Calculated properties

[HSE06] Al0.4286N0.1429O0.4286 glass, Al vacancy (V_Al), mean over sites (remark: this method failed its lab check in oxides; a learned potential made the glass): transition level above valence band (-1/-2) = 1.97 eV, transition level below conduction band (-1/-2) = 2.60 eV, transition level above valence band (-2/-3) = 2.41 eV, transition level below conduction band (-2/-3) = 2.16 eV, transition level above valence band (-1/-3) = 2.19 eV, transition level below conduction band (-1/-3) = 2.38 eV
[r²SCAN with HSE06 band edges] orthorhombic ZnBe2S3 [Fdd2, orthorhombic], F dopant on a S site (F_S), site 16b at 0.02 0.42 0.62: transition level above valence band (+1/-1) = 2.69 eV, transition level below conduction band (+1/-1) = 1.41 eV
[r²SCAN+rVV10 with HSE06 band edges] monoclinic InAl2Sb3 [Cc, monoclinic], Sb antisite on the In site (Sb_In) (remark: further charges may be stable): transition level above valence band (+2/+1) = 0.36 eV, transition level below conduction band (+2/+1) = 1.25 eV, transition level above valence band (+1/0) = 0.75 eV, transition level below conduction band (+1/0) = 0.87 eV
[r²SCAN+rVV10 with HSE06 band edges] monoclinic Sb2S3 (antimony(III) sulfide) [C2/m, monoclinic], Sb vacancy (V_Sb), site 4i at 0.25 0 0.68 (remark: further charges may be stable): transition level above valence band (+1/-3) = 0.71 eV, transition level below conduction band (+1/-3) = 1.05 eV
[HSE06] monoclinic Bi2WO4(TeO3)2 [C2/c, monoclinic], H interstitial (H_i) (remark: further charges may be stable): transition level above valence band (+1/-1) = 3.22 eV, transition level below conduction band (+1/-1) = 0.68 eV
[HSE06] CaAl2Te4 [P4/nbm], F on Te's site (remark: further charges may be stable): transition level above valence band (+1/-1) = 1.76 eV, transition level below conduction band (+1/-1) = 0.22 eV
[r²SCAN with HSE06 band edges] orthorhombic ordered Sc0.5Al0.5N [Pmc21, orthorhombic], Al antisite on the N site (Al_N), site 2a at 0 0.18 0.56 (remark: further charges may be stable): transition level above valence band (+4/+3) = 1.69 eV, transition level below conduction band (+4/+3) = 2.54 eV, transition level above valence band (+3/+2) = 2.38 eV, transition level below conduction band (+3/+2) = 1.85 eV, transition level above valence band (+2/0) = 2.95 eV, transition level below conduction band (+2/0) = 1.27 eV
[HSE06] monoclinic LuNbO4 (lutetium orthoniobate) [P2/c, monoclinic], Mg dopant on a Lu site (Mg_Lu): transition level above valence band (+3/-1) = 0.80 eV, transition level below conduction band (+3/-1) = 4.18 eV
[r²SCAN+rVV10 with HSE06 band edges] In6Se7 [P21/m], In vacancy, site 2e at 0.47 0.25 0.77: transition level above valence band (0/-1) = 0.00 eV, transition level below conduction band (0/-1) = 0.30 eV
[r2SCAN] Ga0.4O0.6 glass, B dopant on a Ga site (B_Ga), mean over sites (remark: the same calculation in HSE06 failed its lab check; a learned potential made the glass): transition level above valence band (+1/0) = 0.15 eV
[HSE06] HfO2 [Pca21], interstitial F: transition level above valence band (+1/-1) = 1.73 eV, transition level below conduction band (+1/-1) = 4.35 eV
[r²SCAN with HSE06 band edges] orthorhombic LiVO2(TeO3) [P212121, orthorhombic], Mg dopant on a Li site (Mg_Li): transition level above valence band (+1/0) = 2.75 eV, transition level below conduction band (+1/0) = 1.27 eV
[HSE06] orthorhombic Li4Ca(BO3)2 [Pnnm, orthorhombic], B vacancy (V_B) (remark: further charges may be stable): transition level above valence band (+2/+1) = 0.35 eV, transition level below conduction band (+2/+1) = 6.33 eV, transition level above valence band (+1/0) = 2.56 eV, transition level below conduction band (+1/0) = 4.12 eV, transition level above valence band (0/-1) = 2.73 eV, transition level below conduction band (0/-1) = 3.96 eV
[HSE06] BiSbTe3 [R3m], N on Te's site, site 3a at 0 0 0.82: transition level above valence band (0/-1) = 0.00 eV, transition level below conduction band (0/-1) = 0.64 eV
[r²SCAN+rVV10 with HSE06 band edges] trigonal AgScP2S6 [P-31c, trigonal], As dopant on a S site (As_S): transition level above valence band (+1/0) = 0.60 eV, transition level below conduction band (+1/0) = 2.36 eV, transition level above valence band (0/-1) = 1.40 eV, transition level below conduction band (0/-1) = 1.56 eV
[r²SCAN+rVV10 with HSE06 band edges] alpha-SnSe [Pnma], Sn on Se's site: transition level above valence band (-1/-2) = 0.71 eV, transition level below conduction band (-1/-2) = 0.34 eV
[HSE06] YAg2GaS4 [P1], Ag vacancy, site 1a at 0.22 0.94 0.44 (remark: further charges may be stable): transition level above valence band (0/-1) = 0.39 eV, transition level below conduction band (0/-1) = 1.36 eV
[r²SCAN+rVV10 with HSE06 band edges] ReI3 [P21/m], interstitial H: transition level above valence band (0/-1) = 0.94 eV, transition level below conduction band (0/-1) = 0.39 eV
[r²SCAN with HSE06 band edges] MgSn2O3 [Pnma], interstitial H: transition level above valence band (+1/-1) = 1.01 eV, transition level below conduction band (+1/-1) = 0.62 eV
[DD-RSH-CAM] BaMgF4 [Cmc21], interstitial H: transition level above valence band (+1/-1) = 9.28 eV, transition level below conduction band (+1/-1) = 3.95 eV
[r2SCAN] α-aluminium oxide, Zr dopant on an Al site complexed with a Si dopant on an Al site (Zr_Al–Si_Al) (remark: some electrons of Si_Al–Zr_Al(-3) may be the host's own; some electrons of Si_Al–Zr_Al(-4) may be the host's own): transition level above valence band (-3/-4) = 7.02 eV
[r2SCAN] La0.1818Si0.1818O0.6364 glass, Al dopant on a La site (Al_La), mean over sites (remark: the same calculation in HSE06 failed its lab check; a learned potential made the glass): transition level above valence band (+1/0) = 0.24 eV, transition level above valence band (0/-1) = 4.43 eV
[HSE06] InGa2N3 [Cmc21], interstitial N: transition level above valence band (+2/+1) = 0.39 eV, transition level below conduction band (+2/+1) = 1.78 eV, transition level above valence band (+1/0) = 1.70 eV, transition level below conduction band (+1/0) = 0.46 eV
[r²SCAN with HSE06 band edges] BaZrO3 [I4/mcm], N on O's site, site 4a at 0 0 0.25: transition level above valence band (+3/+2) = 1.26 eV, transition level below conduction band (+3/+2) = 3.44 eV, transition level above valence band (0/-1) = 1.90 eV, transition level below conduction band (0/-1) = 2.80 eV
[r²SCAN+rVV10 with HSE06 band edges] trigonal MoSeS (molybdenum sulfoselenide) [P-3m1, trigonal], N dopant on a S site (N_S): transition level above valence band (0/-1) = 0.29 eV, transition level below conduction band (0/-1) = 1.01 eV
[HSE06] monoclinic Ba2LaTaO6 [P21/c, monoclinic], Ba antisite on the La site (Ba_La): transition level above valence band (+1/-1) = 1.02 eV, transition level below conduction band (+1/-1) = 4.07 eV
[HSE06] monoclinic Ca11Al14O32 [C2, monoclinic], O vacancy (V_O), site 4c at 0.22 0.3 0.63 (remark: further charges may be stable): transition level above valence band (+2/+1) = 2.56 eV, transition level below conduction band (+2/+1) = 2.34 eV, transition level above valence band (+1/0) = 3.21 eV, transition level below conduction band (+1/0) = 1.69 eV
[HSE06] 2H-gallium(III) antimonide, Sn dopant on a Ga site (Sn_Ga): transition level above valence band (+1/0) = 0.74 eV, transition level below conduction band (+1/0) = 0.00 eV
[HSE06] Mg4Sb2O9 [P-3c1], W on Sb's site (remark: further charges may be stable): transition level above valence band (+1/0) = 4.00 eV, transition level below conduction band (+1/0) = 0.82 eV
[HSE06] clinopyroxene magnesium metagermanate [C2/c, monoclinic], F dopant on an O site (F_O), site 8f at 0.12 0.26 0.12 (remark: further charges may be stable): transition level above valence band (+1/-1) = 3.81 eV, transition level below conduction band (+1/-1) = 0.78 eV
[DD-RSH-CAM] orthorhombic KCuS [Pnma, orthorhombic], native S interstitial (S_i) (remark: further charges may be stable): transition level above valence band (0/-1) = 2.10 eV, transition level below conduction band (0/-1) = 2.56 eV, transition level above valence band (-1/-2) = 3.94 eV, transition level below conduction band (-1/-2) = 0.72 eV
[r²SCAN with HSE06 band edges] orthorhombic La2SnS5 [Pbam, orthorhombic], La antisite on the Sn site (La_Sn) (remark: further charges may be stable): transition level above valence band (0/-1) = 0.27 eV, transition level below conduction band (0/-1) = 0.32 eV